- Al0.5625Ga0.4375Sb/In0.3125Ga0.6875As0.5625Sb0.4375 on InAs(001): HSE06+SOC E$_c$(second layer) - E$_c$(first layer) -0.941 eV, E$_v$(first layer) - E$_v$(second layer) -0.068 eV, calculated energy gap of the first layer 1.224 eV, calculated energy gap of the second layer 0.215 eV
- Zn$_{0.625}$Cd$_{0.375}$S$_{0.5625}$Se$_{0.4375}$/AlAs$_{1-x}$P$_x$ (x = 0.3125) on a (110) GaAs substrate: HSE06+SOC (remark: this method failed a lab check: barrier for electrons) E$_c$(second layer) - E$_c$(first layer) 0.376 eV
- Al$_{0.375}$Ga$_{0.625}$As$_{0.6875}$P$_{0.3125}$/In$_{0.125}$Al$_{0.3125}$Ga$_{0.5625}$As on a (001) GaAs substrate: HSE06+SOC E$_c$(second layer) - E$_c$(first layer) -0.113 eV, E$_v$(first layer) - E$_v$(second layer) -0.189 eV, calculated energy gap of the first layer 1.873 eV, calculated energy gap of the second layer 1.570 eV
- Zn$_{0.125}$Cd$_{0.6875}$Mg$_{0.1875}$S/ZnSe on a (110) GaAs substrate: HSE06+SOC E$_c$(second layer) - E$_c$(first layer) 0.398 eV, E$_v$(first layer) - E$_v$(second layer) -0.637 eV, calculated energy gap of the first layer 2.556 eV, calculated energy gap of the second layer 2.318 eV
- In0.1875Ga0.8125As/Al0.625Ga0.375As0.5625P0.4375 on GaAs(001): HSE06+SOC E$_c$(second layer) - E$_c$(first layer) 0.258 eV, E$_v$(first layer) - E$_v$(second layer) 0.625 eV, calculated energy gap of the first layer 1.02 eV, calculated energy gap of the second layer 1.90 eV
- In$_{0.4375}$Ga$_{0.5625}$As$_{0.625}$Sb$_{0.375}$/InAs$_{1-x}$P$_x$ (x = 0.4375) on a (110) InAs substrate: HSE06+SOC E$_c$(second layer) - E$_c$(first layer) -0.0974 eV, E$_v$(first layer) - E$_v$(second layer) 0.464 eV, calculated energy gap of the first layer 0.182 eV, calculated energy gap of the second layer 0.548 eV
- InAs$_{1-x}$Sb$_x$ (x = 0.25)/In$_x$Al$_{1-x}$Sb (x = 0.125) on a (001) In$_{0.125}$Al$_{0.875}$Sb substrate: HSE06+SOC (remark: a layer has next to no gap) E$_c$(second layer) - E$_c$(first layer) 1.44 eV, E$_v$(first layer) - E$_v$(second layer) 0.00775 eV, calculated energy gap of the first layer 0.0360 eV, calculated energy gap of the second layer 1.49 eV
- In0.375Ga0.625As/In0.1875Al0.1875Ga0.625As on In0.25Al0.75As(001): HSE06+SOC E$_c$(second layer) - E$_c$(first layer) 0.323 eV, E$_v$(first layer) - E$_v$(second layer) 0.124 eV, calculated energy gap of the first layer 0.764 eV, calculated energy gap of the second layer 1.21 eV
- AlP/In0.25Al0.75P on GaAs0.3125P0.6875(001): HSE06+SOC E$_c$(second layer) - E$_c$(first layer) 0.157 eV, E$_v$(first layer) - E$_v$(second layer) -0.204 eV, calculated energy gap of the first layer 2.180 eV, calculated energy gap of the second layer 2.133 eV
- In$_x$Ga$_{1-x}$P (x = 0.875)/In$_{0.625}$Al$_{0.3125}$Ga$_{0.0625}$P on a (001) GaAs substrate: HSE06+SOC E$_c$(second layer) - E$_c$(first layer) 0.434 eV, E$_v$(first layer) - E$_v$(second layer) 0.248 eV, calculated energy gap of the first layer 1.493 eV, calculated energy gap of the second layer 2.174 eV
- Cd$_x$Zn$_{1-x}$O (x = 0.125)/Mg$_{0.125}$Cd$_{0.1875}$Zn$_{0.6875}$O on a (10−10) ZnO substrate: HSE06+SOC E$_c$(second layer) - E$_c$(first layer) 0.046 eV, calculated energy gap of the first layer 2.148 eV, calculated energy gap of the second layer 2.285 eV
- InAs/In$_{0.3125}$Al$_{0.6875}$As$_{0.4375}$Sb$_{0.5625}$ on a (001) InP substrate: HSE06+SOC E$_c$(second layer) - E$_c$(first layer) 1.17 eV, E$_v$(first layer) - E$_v$(second layer) -0.178 eV, calculated energy gap of the first layer 0.319 eV, calculated energy gap of the second layer 1.31 eV